DFT results

[r2SCAN+rVV10] Ca2GaBiP (P2_1/m, No. 11): CIE L* = 66, a* value = 1, CIELAB b* = 0.00, chroma in the CIE L*a*b* colour space = 1
[r²SCAN] HfZr2Pd (P4/mmm, No. 123): CIE L* = 84, a* value = -2, CIELAB b* = 10, chroma in the CIE L*a*b* colour space = 10